formula; symmetry; case; functional; remark; result
isoferroplatinum (Pt₃Fe); -; -; PBEsol+DMFT; not the ground state; "maximum long-time d-shell magnetic moment in the paramagnetic phase 2.923 μ_B; max. instantaneous d moment 3.060 μ_B"
VCl₃; -; 2D form, same cell size and shape as TiCl₃; r2SCAN+rVV10; -; ionisation energy 6.73 eV
tetragonal InPd₁₅Y₄; P4/mmm; -; r2SCAN; -; "Y 4d projected DOS at the Fermi level (states/eV per Y atom) 0.35; Pd 4d projected DOS at the Fermi level (states/eV per Pd atom) 0.36; In 5s projected DOS at the Fermi level (states/eV per In atom) 0.15; In 5p projected DOS at the Fermi level (states/eV per In atom) 0.16"
tetragonal Pd₆TiSc; P4/mmm; neutral Pd antisite on the Ti site, vs. pure elements, 32 atoms/cell; PET-OMat-S (machine-learned potential); -; defect formation energy 2.69 eV
hexagonal Zr₅Al₃C(101̄1) on a fcc Au(111) substrate, fit 4; -; -; r2SCAN+rVV10; -; "separation work 3.57 J m⁻²; shortest film–substrate distance 2.15 Å; junction contact potential -1.52 eV"
rhombohedral Cr₉Hf₂Sc; R3̄m; -; OFR2; doubtful: it includes the strain energy of another functional's geometry; heat of formation 0.09 eV per atom
monoclinic PuAc₂Tl₃Se₆; C2/m; -; r2SCAN+rVV10 shifted to the HSE06 gap; -; "calculated E_onset − Eg 0.71 eV; direct optical absorption onset E_onset at 10 μm⁻¹ 3.76 eV; α at 589 nm (direct transitions only) 0.00 per μm; ideal solar conversion efficiency of a 0.5 micron thick PV cell without phonon-assisted absorption 6.5 %"
tetragonal RuNb₂Zr₂; I4/mmm; -; r2SCAN; -; "shear modulus of elasticity 55.9 GPa; Young's modulus 150 GPa; ν 0.34; density 8.38 g/cm3; bulk modulus of elasticity 154 GPa; universal anisotropic index 0.34"